DFT results

DFT (r2SCAN) gives AlMgB [F$\bar{4}$3m, no. 216] a density of 2.50 g/cm3, a formation energy with respect to competing phases of 124 meV atom⁻¹, a cohesive energy E$_{c}$ of 3.81 eV/atom and a Fermi-level density of states of 0.03 per eV per atom.

r2SCAN+U gives Sr2La2CoFeO8 [Pm] a density of 6.18 g/cm3.

DFT (r2SCAN) gives InLiSe$_{2}$ [P$\bar{4}$m2, no. 115] a density of 4.44 g/cm3, a formation energy with respect to competing phases of 5 meV atom⁻¹ and a cohesive energy E$_{c}$ of 3.30 eV/atom. Experiment gives InLiSe2 (orthorhombic, Pna21) a density of 4.47 g/cm³.

DFT-PBEsol gives VW$_{2}$N$_{3}$ [P$\bar{6}$m2, no. 187] a density of 13.37 g/cm3, a mean nearest-neighbour distance of 2.125 Å, a lattice parameter a of 2.816 Å, a lattice constant c of 8.327 Å and a ⟨d⟩ from the W site to its 6 NNs of 2.160 Å.